{"formula": "Ga2SbP", "sg": "I-42d, #122", "case": "temperature: 300, bands: hse06, carriers: electrons, doping: 19", "xc": "r²SCAN's bands fitted to HSE06's (with spin-orbit coupling)", "band gap of the bands used, in HSE06 with spin-orbit coupling [eV]": 1.52}
{"formula": "Mg2ZnAs2", "sg": "P3m1, #156", "xc": "r²SCAN", "vibrational free energy (50 K) [meV/atom]": 31, "vibrational free energy (100 K) [meV/atom]": 27, "vibrational free energy (200 K) [meV/atom]": 8, "vibrational free energy (298 K) [meV/atom]": -22, "vibrational free energy (600 K) [meV/atom]": -157, "vibrational free energy (1000 K) [meV/atom]": -395}
{"formula": "NiSi2 on InAlAs2(110)", "xc": "r²SCAN with HSE06 band edges", "remark": "this method failed a lab check: a barrier's change between two contacts on one III–V crystal; this method failed a lab check: a barrier's change between two nitrides or other such compounds on Si or Ge", "electron barrier [eV]": 0.606, "hole barrier [eV]": 0.754}
{"formula": "ScZn3InO6", "sg": "R3m, #160", "case": "neutral V_O (site 4 of 6), 33 atoms per supercell, pure elements as reference", "xc": "SevenNet-l3i5 (machine-learned potential)", "defect formation energy [eV]": 6.05}
{"formula": "ZrRhSb", "sg": "F-43m", "case": "Sb vacancy", "xc": "r²SCAN with HSE06 band edges", "transition level above valence band (-2/-3) [eV]": 1.31, "transition level below conduction band (-2/-3) [eV]": 0.23}
{"formula": "ZnAl8", "sg": "I4/mmm, #139", "xc": "r²SCAN", "absorption of a small sphere in water (400 to 700 nm) [μm²/μm³]": 3.1, "absorption of a small sphere in water (700 to 1350 nm) [μm²/μm³]": 1.1}
{"formula": "Pt5Se6Te4", "sg": "P3m1, #156", "case": "uniaxial ε_[11-20] = +2.25%, ε_⊥ = 0", "xc": "HSE06+D3(BJ)", "density of states within about 0.4 eV of the Fermi level [states/eV per atom]": 0.239, "energy relative to the unstrained cell [meV/atom]": 6.525, "uniaxial stress, positive in tension [GPa]": 4.503}
{"formula": "CdZnS2", "sg": "Pna21", "xc": "r²SCAN", "calculated non-polar reference's band gap [eV]": 1.70}
{"formula": "Sc2GeO5", "sg": "C2/c, #15", "case": "(100) slab, O termination above ScO, GeO, ScO, O, O, ScO, GeO, ScO, O, O and ScO", "xc": "r²SCAN", "calculated gap at face [eV]": 4.50}
{"formula": "Ba4N2BrCl", "sg": "R-3m, #166", "xc": "r²SCAN+rVV10", "electron density of states mass [m_e]": 1.3, "effective density of conduction states at 300 K [per cm³]": 3.9e+19, "distance to the next conduction band [eV]": 0.33, "hole mass [m_e]": 2.1, "hole density of states mass [m_e]": 5.1, "effective density of valence states at 300 K [per cm³]": 2.9e+20}
{"formula": "La(CN2)Cl", "sg": "P2_1/m, #11", "case": "V_N, 2e site (0.57, 0.25, 0.84), in equilibrium with the decomposition products of the host", "xc": "r²SCAN with HSE06 band edges", "formation energy with Fermi level in mid gap [eV]": 1.23}
{"formula": "Li6LaAs3", "sg": "R-3m, #166", "case": "temperature: 300", "xc": "r²SCAN", "lattice thermal conductivity in its best direction at 300 K by the Boltzmann equation in r2SCAN [W/(m K)]": 2.27, "mean lattice thermal conductivity with one isotope of each element at 300 K by the Boltzmann equation in r2SCAN [W/(m K)]": 2.14, "share of the heat-carrying phonons' scattering that is by four-phonon collisions at 300 K by the Boltzmann equation in r2SCAN [%]": 20.0, "free path beyond which half of the heat is carried at 300 K by the Boltzmann equation in r2SCAN [nm]": 14.5, "lattice thermal conductivity along a at 300 K by the Boltzmann equation in r2SCAN [W/(m K)]": 2.27, "lattice thermal conductivity along b at 300 K by the Boltzmann equation in r2SCAN [W/(m K)]": 2.27}
{"formula": "PbRh2(SeO3)4", "sg": "P1", "xc": "r²SCAN", "energy above hull [meV/atom]": 0.0, "cohesive energy [eV/atom]": 3.97, "density [g/cm³]": 5.72, "formation energy with spin-orbit coupling [eV/atom]": -0.903}
{"formula": "HgGa4Sb4Te", "sg": "R3m", "xc": "r²SCAN, harmonic", "lowest optical phonon at Γ (negative if imaginary) by r2SCAN [cm⁻¹]": 21, "highest phonon at Γ without the LO shift by r2SCAN [cm⁻¹]": 222, "lowest phonon among the waves that double the cell (negative if imaginary) by r2SCAN [cm⁻¹]": 13, "most imaginary phonon (negative, or 0 if there is none) by r2SCAN [cm⁻¹]": 0, "top of the phonon spectrum by r2SCAN [cm⁻¹]": 226, "mean phonon frequency by r2SCAN [cm⁻¹]": 132}
{"formula": "YCoAl5", "sg": "P4/mmm, #123", "case": "uniaxial [100] strain of +1%", "xc": "OFR2", "volume [Å³ per atom]": 16.9}
{"formula": "Hg2Cr2O8·H2O", "sg": "C2/c, #15", "case": "negative charge carriers (e⁻)", "xc": "HSE06 + SOC", "Seebeck coefficient at 900 K (doping 1e+18 per cm³) [μV/K]": -793, "Seebeck coefficient at 900 K (doping 1e+19 per cm³) [μV/K]": -595, "Seebeck coefficient at 900 K (doping 1e+20 per cm³) [μV/K]": -396, "Seebeck coefficient at 900 K (doping 1e+21 per cm³) [μV/K]": -197}
{"formula": "amorphous Si68La21Al11 oxynitride with 33% N", "xc": "a learned potential", "density [g/cm³]": 3.621, "number density [atoms/nm³]": 74.554, "mean coordination of the cations": 4.652}
{"formula": "Ca2Ir3InGa4", "sg": "P-4m2, #115", "xc": "r²SCAN", "states at the Fermi level [per eV per atom]": 0.40}
{"formula": "monolayer WSeS stacked on monolayer PtSTe", "xc": "r²SCAN+rVV10", "binding energy [meV/Å²]": 16.15, "spacing [Å]": 3.588, "interface dipole [eV]": 0.115}
{"formula": "C15 NbCo2", "sg": "Fd-3m, #227", "xc": "B3LYP", "spin moment of Nb [μB]": 0.02, "spin moment of Co [μB]": 1.86}
{"formula": "Cu2Ag3Au4", "sg": "C2/m, #12", "xc": "r²SCAN", "plasma frequency [eV]": 7.70, "rms Fermi velocity [×10⁵ m/s]": 11.8, "resistivity times mean free path [×10⁻¹⁶ Ω m²]": 10.1, "lowest plasma frequency [eV]": 7.05, "highest plasma frequency [eV]": 8.03, "resistivity times mean free path along best axis [×10⁻¹⁶ Ω m²]": 9.34}
{"formula": "La2MgMoO6", "sg": "P2_1/c, #14", "xc": "r²SCAN+U", "electrons per atom (filled shells, La 5d)": 1.2, "band centre from the valence band top (filled shells, La 5d) [eV]": -3.99, "electrons per atom (filled shells, La 4f)": 0.2, "band centre from the valence band top (filled shells, La 4f) [eV]": -3.02, "electrons per atom (filled shells, Mo 4d)": 3.7, "band centre from the valence band top (filled shells, Mo 4d) [eV]": -3.81}
{"formula": "Cu3MoTe4", "sg": "P-43m", "xc": "r²SCAN+rVV10", "calculated band gap [eV]": 0.00}
{"formula": "MgV4O10", "sg": "Pmm2, #25", "xc": "r²SCAN+U", "field gradient Vzz (Mg) [×10²¹ V/m²]": -1.85, "field gradient's asymmetry (Mg)": 0.10, "quadrupole coupling size (Mg) [MHz]": 8.91, "highest NQR line (Mg) [MHz]": 2.67}